We ran r²SCAN+U+rVV10 on trigonal MnSiF6·6H2O in P-3 and found that its formation energy is -1.77 eV atom⁻¹. When Ba2ZrTiO6 in Fm-3m is calculated with r²SCAN, the average frequency weighted by the Ba partial VDOS is 110 cm^-1, the average frequency weighted by the Zr partial VDOS is 221 cm^-1, the average frequency weighted by the Ti partial VDOS is 288 cm^-1 and the average frequency weighted by the O partial VDOS is 370 cm^-1. When triclinic Fe3Co2P6TeO24 in P1 is calculated with r²SCAN+U, the modulus of the Co atomic spin moment with SO coupling is 2.67 μ_B, the modulus of the Fe atomic spin moment with SO coupling is 4.02 μ_B and the total spin magnetization with SOC is 2.00 μB per formula unit. When tetragonal AlScY2O in P4/mmm is calculated with r²SCAN, the O quadrupolar coupling magnitude is 0.548 MHz and the highest ν_NQR(O) is 0.164 MHz.